First-principles data

Crystal; Space group; Method; Result
KAg2SbS3; P-1; r²SCAN-L; "unit cell volume 705.0 Å³; number of formula units Z 4"
AgLaO2; R-3m; DFT (PBE); "volume of the conventional unit cell (hexagonal axes) 236.9 Å³; number of atoms in the cell 12"